Simulation summary

ordered LiGe₂Sb₂.₅As₀.₅ (space group Cm) by HSE06 => volume of the conventional unit cell (24 atoms) 671.8 Å³, volume per atom 27.99 Å³
ZrCdO₃ (space group R32) by MACE-MPA-0 (machine-learned potential) => unit-cell volume (hexagonal axes, Z = 6) 417.3 Å³
RuSnBaO₅ (space group R3m) by r2SCAN => conventional cell volume (hexagonal axes, Z = 12) 1226 Å³, volume per atom 12.77 Å³
ZrSnO₃ (space group Pm3̄m) by MACE-MPA-0 (machine-learned potential) => volume of the unit cell (Z = 1) 73.43 Å³